sulvanite Cu3NbTe4 (P-43m), temperature: 300; PBEsol; κL along the c axis at 300 K from the phonon BTE with PBEsol 5.53 W m-1 K-1
Y₄ScAg₅ (P4/mmm, no. 123); r2SCAN; plasma frequency 4.61 eV; rms band velocity at the Fermi level 5.68 ×10⁵ m/s; resistivity–mean free path product (ρλ) 13.5 ×10⁻¹⁶ Ω m²; smallest intraband plasma frequency 3.90 eV; maximum plasma frequency 4.92 eV; resistivity × MFP along the best axis 11.7 ×10⁻¹⁶ Ω m²